Crystal  Symmetry  Theory  Unit-cell volume (Z = 4) [Å³]
rock salt AgCl  Fm3̄m  r2SCAN+D3(BJ)  166.6